Simulation summary

Co$_3$F$_4$O in Imm2 by PET-OMat, harmonic, on a structure that the potential relaxed and DFT didn't → ratio of the lowest phonon gap's upper edge to its lower (1 if there is no gap) by a learned potential 1.02, zero-point energy by a learned potential 49.4 meV per atom, vibrational entropy at 298 K by a learned potential 193.6 J/(mol K)
Au$_3$InSb$_2$ in P-62m by a learned potential, harmonic, on a structure that the potential relaxed and DFT didn't → ratio of the lowest phonon gap's upper edge to its lower (1 if there is no gap) by a learned potential 1, zero-point energy by a learned potential 17.1 meV per atom, vibrational entropy at 298 K by a learned potential 291.6 J/(mol K)
H$_3$NiTa in Cmcm, element: H by a learned potential, harmonic, on a structure that the potential relaxed and DFT didn't → ratio of the lowest phonon gap's upper edge to its lower (1 if there is no gap) by a learned potential 1.39, zero-point energy by a learned potential 136.5 meV per atom, vibrational entropy at 298 K by a learned potential 73.0 J/(mol K), mean frequency of H's vibrations by a learned potential 1114 cm⁻¹, root-mean-square displacement of H along one axis at 298 K by a learned potential 0.140 Å
CsTc$_3$Te$_3$ in P6$_3$/m by a learned potential, harmonic, on a structure that the potential relaxed and DFT didn't → ratio of the lowest phonon gap's upper edge to its lower (1 if there is no gap) by a learned potential 1.14, zero-point energy by a learned potential 25.8 meV per atom, vibrational entropy at 298 K by a learned potential 274.4 J/(mol K)